{"compound": "KMgSb", "space_group": "P4/nmm, tetragonal", "system": "at 300 K", "method": "r²SCAN+rVV10", "phonon thermal conductivity (κph) [W/mK]": 4.2, "lattice thermal conductivity κ_pure of isotopically pure material [W/mK]": 4.3, "lattice thermal conductivity including grain-boundary scattering (100 nm grains) [W/mK]": 2.9, "lattice heat diffusivity [mm²/s]": 3.3, "CV [MJ/(m³ K)]": 1.26, "heat-capacity-weighted relative anharmonic linewidth (% of phonon frequency)": 1.3}